Simulation summary

formula & space group & method & result \\
\hline
Ca$_{2}$MgAu$_{9}$Zn$_{2}$ & C222, #21 & r²SCAN & absorption of a small sphere in water (400 to 700 nm) 22 μm²/μm³; absorption of a small sphere in water (700 to 1350 nm) 4.2 μm²/μm³ \\
CuGa3P2S2 & P-4m2 & SG4 & mean electron effective mass 0.13 m_e \\